RbKS₅ (space group Cm) | r2SCAN | min. optical phonon freq. at Γ (imag. as negative) 35.25 cm-1 | direction-averaged optical dielectric constant 3.289 | orientationally averaged refractive index in the long-wavelength limit 1.814
Rb₃CrSe₄ (space group I-43m) | PBEsol | E_form -0.80 eV/atom
Pnma Co2Si(100) on P63/mmc YCuO2(10-10) | r²SCAN+rVV10 (remark: this method failed a lab check: work of separation) | work of separation per unit area 1.65 J/m²
Zr₃ZnO (space group Cmcm) | r2SCAN | r2SCAN square-wire resistivity ρ (w = 8 nm, T = 300 K, any SOC correction included) 33.8 uOhm cm | electron momentum relaxation time at room temperature (Drude model) 7.37 fs | electrical resistivity due to phonon scattering at 77 K in the Ziman approximation, using r2SCAN with any correction for spin-orbit interaction 8.37 uOhm cm | intraband plasma energy at the r2SCAN level 3.47 eV | temperature coefficient of the phonon-limited resistivity at room temperature (r2SCAN, with any spin-orbit correction) 0.367 % per K | ρ_max/ρ_min over directions (r2SCAN, SOC-corrected where applicable) 5.52
CaBi2O4 (space group C2/m), interstitial H | r²SCAN with HSE06 band edges (remark: further charges may be stable) | photoluminescence linewidth at room temperature for recombination of a valence-band hole with the defect in charge state 0 0.61 eV
Pt2Ge (space group P4/nmm) | r2SCAN | maximum ρλ over the transport axes 51.3 ×10⁻¹⁶ Ω m²
K₆U₅O₁₅(AsO₄)₂ (space group P2₁/c) | r²SCAN shifted to the HSE06 gap+SOC | refractive index along the c axis at 589 nm 1.83 | RI at 589 nm (along b) 1.88 | index of refraction for 589 nm light polarized perpendicular to the bc-plane 1.88
Yb₂SI₂ (space group R-3m) | r²SCAN+rVV10 | energy above the ground-state hull 44 meV/atom | cohesive energy per atom 4.10 eV/atom | calculated density 6.86 g/cc | ΔE_f with SOC -1.970 eV/atom
SrSnF4 (space group P4/mmm) | r2SCAN | minimum Sr–F interatomic distance 2.51 Å | minimum Sn–F interatomic distance 2.52 Å
Hg₃(BO₃)₂ (space group R-3c) | r²SCAN+rVV10 | Hg c-axis RMS displacement at 298 K 0.133 Å | r.m.s. amplitude of thermal vibration of Hg transverse to the c-axis at T = 298 K 0.104 Å | B c-axis RMS displacement at 298 K 0.120 Å | r.m.s. amplitude of thermal vibration of B transverse to the c-axis at T = 298 K 0.099 Å | O c-axis RMS displacement at 298 K 0.157 Å | r.m.s. amplitude of thermal vibration of O transverse to the c-axis at T = 298 K 0.104 Å
BaIrO₅ (space group P-1) | HSE06 | ε_inf 6.58 | index of refraction (n) 2.56 | birefringence 0.472 | R (below E_g) 0.193 | high-frequency polarizability α_∞ 15.0 Å³ per formula unit
Fe₃Al₂Ge (space group P6₃/mmc), (10-10) facet, 12.6 Å slab | HSEsol (remark: doubtful: it includes the strain energy of another functional's geometry) | surface energy per unit area 1.72 J/m²
RbTcF₆ (space group Fm-3m), +1% isotropic strain within the (110) plane | PBEsol (remark: doubtful: the average over energy may be far from the value at the Fermi level itself, and can even change the other way) | density of states within about 0.2 eV of the Fermi energy 2.071 states/eV per atom
V₄PdPt₅ (space group P4/mmm) | r2SCAN | density of states at the Fermi level with spin-orbit coupling 0.68 per eV per atom
Na3Sn2Cl7 (space group Cmc21) | r²SCAN+rVV10 | EFG V_zz (Sn) -6.80 ×10²¹ V/m² | η_Q(Sn) 0.23
Sr₆Sc₂Al₄O₁₅ (space group C2) | r2SCAN | Al a-axis RMS displacement at 298 K 0.065 Å | b-axis RMS displacement of Al at 298 K 0.062 Å | Al c-axis RMS displacement at 298 K 0.062 Å | O a-axis RMS displacement at 298 K 0.093 Å | b-axis RMS displacement of O at 298 K 0.095 Å | O c-axis RMS displacement at 298 K 0.091 Å
LiYPdGe (space group F-43m) | r²SCAN shifted to the HSE06 gap | refractive index in the long-wavelength limit 4.45 | ε_inf 19.8 | 589 nm refractive index 4.44 | lowest photon energy with direct absorption coefficient α_dir ≥ 1 μm⁻¹ 1.09 eV | calculated absorption onset energy minus bandgap 0.48 eV | lowest photon energy with direct absorption coefficient α_dir ≥ 10 μm⁻¹ 1.11 eV
C₂₄H₃₂N₁₀O₁₀Zn (space group P-1) | r²SCAN+rVV10 | average QTAIM atomic volume of Zn 9.4 Å³ | average QTAIM atomic volume of C 9.2 Å³ | average QTAIM atomic volume of O 17.9 Å³ | average QTAIM atomic volume of N 14.0 Å³ | average QTAIM atomic volume of H 4.1 Å³
SrPd₄As₂ (space group Cmmm) | r2SCAN | maximum ρλ over the transport axes 19.5 ×10⁻¹⁶ Ω m²
Zn₃HgSSeTe₂ (space group Fmm2) | Stillinger-Weber (force field) | shear modulus (VRH average) 25.90 GPa | Hill-averaged Young's modulus 68.86 GPa | max. Γ phonon freq. (computed cell) 412.4 cm-1 | formation energy referenced to the P-4m2 phases of Zn₄SSeTe₂ and Hg₄SSeTe₂ 7.029 meV/atom | Poisson's ratio (Voigt–Reuss–Hill average) 0.330 | longitudinal sound speed in the polycrystalline material 4.092 km s⁻¹
Y₄N₂S₃ (space group C2/m), at T = 600 K | r2SCAN | a-axis phonon thermal conductivity κ_ph 3.4 W/m-K | lattice thermal conductivity along [010] 6.5 W/m-K | c-axis phonon thermal conductivity k_ph 3.5 W/m-K
Sr₆PtCu (space group P-31c) | r2SCAN | average volume per atom 43.6 Å^3/atom
Cr₂C (space group I4/mcm) | PBEsol+DMFT | maximum dynamically screened moment of a d shell in the paramagnetic state 0.205 Bohr magnetons | maximum equal-time d-shell moment 1.890 Bohr magnetons | quasiparticle mass enhancement 1.247
Zr₂Pt₂AlSb (space group I-42d) | r2SCAN (remark: signs depend on the cell's orientation) | electronic term of the EO tensor element r41 -0.67 pm/V | electronic term of the EO tensor element r63 -0.68 pm/V